Simulation summary

compound & space group & method & result \\
\hline
tetragonal TiNi$_{6}$Be$_{2}$Ga$_{3}$ & P4mm & r²SCAN & volume of the conventional unit cell (12 atoms) 133.2 Å³; volume per atom 11.10 Å³ \\
GeSn4C5 & R3m & rev-vdW-DF2 & volume of the conventional unit cell (hexagonal axes) 466.2 Å³; number of formula units Z 3 \\
tetragonal Na$_{2}$MgI$_{4}$ & I4/mmm & PBEsol & volume of the conventional unit cell 524.1 Å³; number of atoms in the cell 14 \\
triclinic Sn$_{2}$TiGe$_{3}$Se$_{12}$ & P1 & MACE-MPA-0 (machine-learned potential) & volume of the conventional unit cell (18 atoms) 552.4 Å³ \\
monoclinic Ag$_{3}$BiSe$_{4}$ & Cm & r2SCAN+rVV10 & volume of the conventional unit cell 377.3 Å³; number of formula units Z 2; volume per atom 23.58 Å³ \\
cubic Pb$_{3}$WS$_{6}$ & Fm$\bar{3}$m & PBEsol & volume of the conventional unit cell 998.0 Å³; number of atoms in the cell 40 \\
orthorhombic copper(I) dicyanamide (CuC$_{2}$N$_{3}$) & Pnma & PBEsol & volume of the conventional unit cell (24 atoms) 334.6 Å³ \\
hexagonal WMoS$_{4}$ & P$\bar{6}$m2 & PBE+D3(BJ) & volume of the conventional unit cell (6 atoms) 104.0 Å³ \\
orthorhombic HfNbTi$_{2}$C$_{4}$ & Pmm2 & PET-OMAD-S (machine-learned potential) & volume of the conventional unit cell 86.30 Å³; number of atoms in the cell 8; volume per atom 10.79 Å³ \\
hexagonal Zn$_{4}$As$_{2}$Se & P$\bar{6}$m2 & r²SCAN & volume of the conventional unit cell (7 atoms) 166.7 Å³; volume per atom 23.82 Å³ \\
Rb3(CO3)F & R-3c & r²SCAN & volume of the conventional unit cell (hexagonal axes, 48 atoms) 899.5 Å³ \\
Au5Ag4Ge & P4/mmm & r²SCAN & volume of the conventional unit cell (10 atoms) 175.4 Å³; volume per atom 17.54 Å³ \\
orthorhombic Li$_{2}$O$_{2}$·2H$_{2}$O & Immm & r²SCAN & volume of the conventional unit cell (20 atoms) 201.8 Å³ \\
trigonal TiWSn$_{2}$ & P3m1 & r²SCAN & volume of the conventional unit cell 1894 Å³; number of formula units Z 20 \\
cubic nickel disilicide (NiSi$_{2}$) & Fm$\bar{3}$m & PBE & volume of the conventional unit cell 161.2 Å³; number of atoms in the cell 12; volume per atom 13.43 Å³ \\
trigonal CaCu$_{2}$As$_{2}$ & P$\bar{3}$m1 & PBEsol & volume of the conventional unit cell (Z = 1) 93.05 Å³; volume per atom 18.61 Å³ \\
BaSr & Pm-3m & PBE & volume of the conventional unit cell 118.1 Å³; number of formula units Z 1 \\
RuIrCuZn & F-43m & PET-OMat-S (machine-learned potential) & volume of the conventional unit cell (Z = 4) 220.4 Å³ \\
W2Mo6OsC9 & P-62m & r²SCAN & volume of the conventional unit cell 185.2 Å³; number of atoms in the cell 18 \\
tetragonal manganese nickel nitride (Mn$_{3}$NiN) & P4/nmm & r2SCAN+rVV10 & volume of the conventional unit cell (Z = 2) 113.3 Å³; volume per atom 11.33 Å³ \\
2H-silicon carbide & - & PBEsol & volume of the conventional unit cell (4 atoms) 41.36 Å³ \\
hexagonal CaRh$_{3}$GaGe & P$\bar{6}$m2 & MS-PBEl & volume of the conventional unit cell (6 atoms) 102.9 Å³ \\
rhombohedral NiRuF$_{6}$ & R$\bar{3}$ & r²SCAN & volume of the conventional unit cell (hexagonal axes) 287.5 Å³; number of formula units Z 3; volume per atom 11.98 Å³ \\
Y2Pd2Si3 & Cmcm & r²SCAN & volume of the conventional unit cell (Z = 4) 505.1 Å³ \\
trigonal cadmium hexacyanoruthenate(II) (Cd$_{2}$Ru(CN)$_{6}$) & P$\bar{3}$1m & r2SCAN+rVV10 & volume of the conventional unit cell (15 atoms) 228.3 Å³ \\
Ba2TbAg5S6 (barium terbium silver sulfide) & #12 & r²SCAN & volume of the conventional unit cell 652.7 Å³; number of formula units Z 2; volume per atom 23.31 Å³ \\
tetragonal MoCo$_{2}$Zn & P4/mmm & r²SCAN & volume of the conventional unit cell 50.44 Å³; number of formula units Z 1 \\
VCuBr2F & P2/m & PBEsol & volume of the conventional unit cell 96.98 Å³; number of atoms in the cell 5 \\
NaH & Fm-3m & SCAN & volume of the conventional unit cell (Z = 4) 106.8 Å³ \\
rhombohedral SnGeTe$_{2}$ & R3m & r2SCAN+rVV10 & volume of the conventional unit cell (hexagonal axes) 354.5 Å³; number of formula units Z 3; volume per atom 29.54 Å³ \\
trigonal ZrReS$_{3}$Te & P3m1 & PBE+D3(BJ) & volume of the conventional unit cell (6 atoms) 124.8 Å³ \\
monoclinic SnSiF & P2 & r2SCAN+rVV10 & volume of the conventional unit cell 1682 Å³; number of atoms in the cell 78; volume per atom 21.56 Å³ \\